{"formula": "YbPtGe", "sg": "Pnma", "xc": "r²SCAN", "field gradient Vzz (Ge) [×10²¹ V/m²]": 8.53, "field gradient's asymmetry (Ge)": 0.06, "quadrupole coupling size (Ge) [MHz]": 40.4, "highest NQR line (Ge) [MHz]": 6.74}
{"formula": "tetragonal C10H6Br4Cl2HgN2", "sg": "P-4b2", "xc": "r2SCAN+rVV10", "field gradient Vzz (N) [×10²¹ V/m²]": -6.45, "quadrupole coupling size (N) [MHz]": 3.19, "highest NQR line (N) [MHz]": 2.57, "field gradient Vzz (Br) [×10²¹ V/m²]": 78.2, "field gradient's asymmetry (Br)": 0.07}
{"formula": "monoclinic MgCr3O(PO4)3", "sg": "P2_1/m", "xc": "r2SCAN+U", "field gradient Vzz (Mg) [×10²¹ V/m²]": -0.32, "field gradient's asymmetry (Mg)": 0.31, "quadrupole coupling size (Mg) [MHz]": 1.54, "highest NQR line (Mg) [MHz]": 0.454}
{"formula": "triclinic Fe5Sb(PO4)6", "sg": "P1", "xc": "r2SCAN+U", "field gradient Vzz (Sb) [×10²¹ V/m²]": 1.14, "field gradient's asymmetry (Sb)": 0.82, "quadrupole coupling size (Sb) [MHz]": 15.0, "highest NQR line (Sb) [MHz]": 4.08}
{"formula": "orthorhombic AuGe2SiP4", "sg": "Fmm2", "xc": "r²SCAN", "field gradient Vzz (Ge) [×10²¹ V/m²]": -1.82, "field gradient's asymmetry (Ge)": 0.91, "quadrupole coupling size (Ge) [MHz]": 8.65, "highest NQR line (Ge) [MHz]": 1.34, "field gradient Vzz (Si) [×10²¹ V/m²]": -0.70}
{"formula": "tetragonal RbFeF4", "sg": "P4/mbm", "xc": "r2SCAN+U", "field gradient Vzz (Rb) [×10²¹ V/m²]": 1.06, "field gradient's asymmetry (Rb)": 0.21, "quadrupole coupling size (Rb) [MHz]": 3.42, "highest NQR line (Rb) [MHz]": 1.72, "field gradient Vzz (Fe) [×10²¹ V/m²]": -6.38, "field gradient's asymmetry (Fe)": 0.00}
{"formula": "Rb3CoO3", "sg": "P63/m", "xc": "r2SCAN+U", "field gradient Vzz (Rb) [×10²¹ V/m²]": 9.41, "field gradient's asymmetry (Rb)": 0.25, "quadrupole coupling size (Rb) [MHz]": 30.4, "highest NQR line (Rb) [MHz]": 15.3, "field gradient Vzz (Co) [×10²¹ V/m²]": 11.1, "field gradient's asymmetry (Co)": 0.00}
{"formula": "SrPd4In2", "sg": "I4/mcm", "xc": "r²SCAN", "field gradient Vzz (Sr) [×10²¹ V/m²]": 9.88, "field gradient's asymmetry (Sr)": 0.00, "quadrupole coupling size (Sr) [MHz]": 72.8, "highest NQR line (Sr) [MHz]": 12.1, "field gradient Vzz (Pd) [×10²¹ V/m²]": 6.38, "field gradient's asymmetry (Pd)": 0.48}
{"formula": "tetragonal ordered Li3Mg0.2Cd0.8", "sg": "P4/mmm", "xc": "r²SCAN", "field gradient Vzz (Mg) [×10²¹ V/m²]": 0.17, "field gradient's asymmetry (Mg)": 0.00, "quadrupole coupling size (Mg) [MHz]": 0.798, "highest NQR line (Mg) [MHz]": 0.239}
{"formula": "tetragonal CaNiGa5", "sg": "P4/mmm", "xc": "r²SCAN", "field gradient Vzz (Ca) [×10²¹ V/m²]": 0.29, "field gradient's asymmetry (Ca)": 0.00, "quadrupole coupling size (Ca) [MHz]": 0.284, "highest NQR line (Ca) [MHz]": 0.061, "field gradient Vzz (Ni) [×10²¹ V/m²]": -1.38, "field gradient's asymmetry (Ni)": 0.00}
{"formula": "orthorhombic CsAgCl2", "xc": "r2SCAN+rVV10", "field gradient Vzz (Cs) [×10²¹ V/m²]": 1.51, "field gradient's asymmetry (Cs)": 0.50, "quadrupole coupling size (Cs) [MHz]": 0.125, "highest NQR line (Cs) [MHz]": 0.026, "field gradient Vzz (Ag) [×10²¹ V/m²]": -4.39, "field gradient's asymmetry (Ag)": 0.45}
{"formula": "orthorhombic ZnInGa6", "sg": "Pmm2", "xc": "r²SCAN", "field gradient Vzz (Zn) [×10²¹ V/m²]": 0.19, "field gradient's asymmetry (Zn)": 0.16, "quadrupole coupling size (Zn) [MHz]": 0.564, "highest NQR line (Zn) [MHz]": 0.168, "field gradient Vzz (In) [×10²¹ V/m²]": -4.52, "field gradient's asymmetry (In)": 0.16}
{"formula": "tetragonal Zn2Fe7O12", "sg": "I4_1/amd", "xc": "r2SCAN+U", "field gradient Vzz (Zn) [×10²¹ V/m²]": -0.36, "field gradient's asymmetry (Zn)": 0.56, "quadrupole coupling size (Zn) [MHz]": 1.07, "highest NQR line (Zn) [MHz]": 0.304}
{"formula": "ZrPtZn3", "sg": "P21/m", "xc": "r²SCAN", "field gradient Vzz (Zr) [×10²¹ V/m²]": 5.12, "field gradient's asymmetry (Zr)": 0.65, "quadrupole coupling size (Zr) [MHz]": 21.8, "highest NQR line (Zr) [MHz]": 6.11}
{"formula": "rhombohedral YMg2Pd4Sn", "sg": "R-3m", "xc": "r²SCAN", "field gradient Vzz (Y) [×10²¹ V/m²]": 3.41, "field gradient's asymmetry (Y)": 0.00, "field gradient Vzz (Mg) [×10²¹ V/m²]": -0.18, "field gradient's asymmetry (Mg)": 0.00, "quadrupole coupling size (Mg) [MHz]": 0.862, "highest NQR line (Mg) [MHz]": 0.259}
{"formula": "cubic Cu3CrS4", "sg": "P-43m", "xc": "r²SCAN", "field gradient Vzz (Cu) [×10²¹ V/m²]": -2.75, "field gradient's asymmetry (Cu)": 0.00, "quadrupole coupling size (Cu) [MHz]": 14.7, "highest NQR line (Cu) [MHz]": 7.33, "field gradient Vzz (Cr) [×10²¹ V/m²]": 0.00, "field gradient Vzz (S) [×10²¹ V/m²]": -0.32}
{"formula": "monoclinic NiSiAsP2", "sg": "Cm", "xc": "r²SCAN", "field gradient Vzz (As) [×10²¹ V/m²]": -12.5, "field gradient's asymmetry (As)": 0.64, "quadrupole coupling size (As) [MHz]": 93.8, "highest NQR line (As) [MHz]": 50.0}
{"formula": "tetragonal Ti5WIr4", "sg": "P4/mmm", "xc": "r²SCAN", "field gradient Vzz (W) [×10²¹ V/m²]": 24.0, "field gradient's asymmetry (W)": 0.00}
{"formula": "monoclinic RhPt6Cu", "sg": "C2/m", "xc": "r²SCAN", "field gradient Vzz (Rh) [×10²¹ V/m²]": 0.95, "field gradient's asymmetry (Rh)": 0.93, "field gradient Vzz (Cu) [×10²¹ V/m²]": 0.41, "field gradient's asymmetry (Cu)": 0.82, "quadrupole coupling size (Cu) [MHz]": 2.17, "highest NQR line (Cu) [MHz]": 1.20}
{"formula": "monoclinic Cm2SeCl4", "sg": "C2/c", "xc": "r2SCAN+rVV10", "field gradient Vzz (Se) [×10²¹ V/m²]": 3.13, "field gradient's asymmetry (Se)": 0.20}
{"formula": "FeMo2Se4", "sg": "P-1", "xc": "r²SCAN", "field gradient Vzz (Fe) [×10²¹ V/m²]": 2.30, "field gradient's asymmetry (Fe)": 0.36}
{"formula": "trigonal NaPbMoF6", "sg": "P-31c", "xc": "r2SCAN+U", "field gradient Vzz (Na) [×10²¹ V/m²]": 0.45, "field gradient's asymmetry (Na)": 0.00, "quadrupole coupling size (Na) [MHz]": 1.13, "highest NQR line (Na) [MHz]": 0.565, "field gradient Vzz (Pb) [×10²¹ V/m²]": -0.90, "field gradient's asymmetry (Pb)": 0.00}
{"formula": "cubic Mo3PdPtN", "sg": "P2_13", "xc": "r²SCAN", "field gradient Vzz (Mo) [×10²¹ V/m²]": -5.34, "field gradient's asymmetry (Mo)": 0.83, "quadrupole coupling size (Mo) [MHz]": 2.84, "highest NQR line (Mo) [MHz]": 0.773, "field gradient Vzz (N) [×10²¹ V/m²]": 0.47, "field gradient's asymmetry (N)": 0.00}
{"formula": "ThCr2Si2-type PuCo2Si2", "xc": "r²SCAN", "field gradient Vzz (Co) [×10²¹ V/m²]": -4.28, "field gradient's asymmetry (Co)": 0.00, "quadrupole coupling size (Co) [MHz]": 43.5, "highest NQR line (Co) [MHz]": 9.31, "field gradient Vzz (Si) [×10²¹ V/m²]": 2.44, "field gradient's asymmetry (Si)": 0.00}